According to r2SCAN, Li4Br3F (No. 31) has an electron mass (along c) of 0.46 m_e, an electron mass (along b) of 0.48 m_e and an electron mass (along a) of 0.51 m_e.
At the r2SCAN+U shifted to the HSE06 gap level, CoZnNa2F7 (No. 74) shows a refractive index at 589 nm (along a) of 1.53, a refractive index at 589 nm (along b) of 1.54 and a refractive index at 589 nm (along c) of 1.51.
According to r2SCAN+SOC, conduction electrons in In2Ba3O5F2 (No. 139) has a highest power factor over relaxation time (300 K) of 3.2 ×10¹⁰ W/(m K² s), a highest power factor over relaxation time (600 K) of 8.6 ×10¹⁰ W/(m K² s) and a highest power factor over relaxation time (900 K) of 14 ×10¹⁰ W/(m K² s).
According to r2SCAN+rVV10, the Cu3TaSe4 (110)/YFeO3 (001) interface has a shortest distance across of 1.91 Å.
According to r2SCAN+rVV10, InLiNa2I6 (No. 146) has a calculated least direct gap of 2.34 eV and a calculated band gap with spin-orbit coupling of 2.04 eV.
At the r2SCAN+rVV10 level, SnSrO2 (No. 59) shows a highest phonon frequency of 700 cm-1 and a highest longitudinal phonon frequency at gamma of 700 cm-1.
According to r2SCAN+SOC, Li3NbO4 (C2/m) has a valence spin splitting of 0.00 meV, a valence spin splitting coefficient α of 0.00 eV Å, a conduction spin splitting of 0.00 meV and a conduction spin splitting coefficient α of 0.00 eV Å.
At the r2SCAN+SOC level, CuNi9Sc2 (No. 123) shows a spin magnetisation of 0.26 T.